We ran r2SCAN on the Ta-W compound TaW₇ (Im3̄m) and found that its phonon energy below which half of the resistivity at 77 K lies is 20 meV.
We ran r2SCAN+rVV10 on FrAgCu₂Cl₄ (francium silver copper chloride) (I222) and found that its electron density of states mass is 0.58 m_e, its effective density of conduction states at 300 K is 1.1e+19 per cm³, its distance to the next conduction band is 1.31 eV, its hole mass is 2.7 m_e, its hole density of states mass is 2.6 m_e and its effective density of valence states at 300 K is 1e+20 per cm³.
We ran MEAM (force field) on the Fe-Ni compound FeNi₄ (I4/m) and found that its bulk modulus is 181 GPa.
We ran PBEsol on Y₂CuAgSe₄ (yttrium copper silver selenide) (Cm) and found that its energy of formation is -1.21 eV/atom.
When Nb₂Te₉ (niobium telluride) (P1̄) is calculated with r2SCAN+rVV10, the volume is 32.9 Å³/atom.
When the Hf-Zr-Zn compound Hf₂ZrZn (P4mm) is calculated with r2SCAN, the nearest neighbours (Hf–Zn) is 2.89 Å, the nearest neighbours (Zr–Zn) is 2.93 Å and the nearest neighbours (Hf–Hf) is 3.11 Å.
In the lab, Ag on Ge shows a Schottky barrier for electrons of 0.54 eV (300 K, n-type). When the Ag(100) (Fm3̄m)/Ge(100) (Fd3̄m) contact is calculated with r2SCAN+rVV10 with HSE06 band edges (remark: this method failed a lab check: a barrier's change between two metals on one substrate), the electron barrier is 0.64 eV and the hole barrier is 0.04 eV.
When Sc6Cd5Al (Cmmm) is calculated with r2SCAN, the volume is 21.4 Å³/atom.